DFT results

Compound	Space group	Functional	Result
TbCo4B4	P42/nmc	r2SCAN	partial DOS of Tb 5d states at E_F per eV and Tb atom 0.29; partial DOS of Co 3d states at E_F per eV and Co atom 0.55; partial DOS of B 2p states at E_F per eV and B atom 0.17
dyscrasite (Ag₃Sb)	Pmm2, #25	r2SCAN	partial DOS of Ag 4d states at E_F per eV and Ag atom 0.045; partial DOS of Sb 5s states at E_F per eV and Sb atom 0.047; partial DOS of Sb 5p states at E_F per eV and Sb atom 0.48
Th₅AsS₄	Immm, #71	r2SCAN	partial DOS of Th 6d states at E_F per eV and Th atom 0.68; partial DOS of Th 5f states at E_F per eV and Th atom 0.43; partial DOS of As 4s states at E_F per eV and As atom 0.001; partial DOS of As 4p states at E_F per eV and As atom 0.072; partial DOS of S 3p states at E_F per eV and S atom 0.040
Ta₂CN	P4/mmm, #123	r2SCAN	partial DOS of Ta 5d states at E_F per eV and Ta atom 0.54; partial DOS of C 2p states at E_F per eV and C atom 0.15; partial DOS of N 2p states at E_F per eV and N atom 0.14
Y5RhIn4	P4/mmm	r2SCAN	partial DOS of Y 4d states at E_F per eV and Y atom 0.50; partial DOS of Rh 4d states at E_F per eV and Rh atom 0.60; partial DOS of In 5s states at E_F per eV and In atom 0.037; partial DOS of In 5p states at E_F per eV and In atom 0.23
TaNi2Pt	Cmcm	r2SCAN	partial DOS of Ta 5d states at E_F per eV and Ta atom 0.72; partial DOS of Ni 3d states at E_F per eV and Ni atom 0.36; partial DOS of Pt 5d states at E_F per eV and Pt atom 0.18
MoFeSb	F4̄3m, #216	r2SCAN	partial DOS of Mo 4d states at E_F per eV and Mo atom 1.16; partial DOS of Fe 3d states at E_F per eV and Fe atom 0.97; partial DOS of Sb 5s states at E_F per eV and Sb atom 0.013; partial DOS of Sb 5p states at E_F per eV and Sb atom 0.12
SrMgRh₄	F4̄3m, #216	r2SCAN	partial DOS of Sr 4d states at E_F per eV and Sr atom 0.18; partial DOS of Rh 4d states at E_F per eV and Rh atom 1.50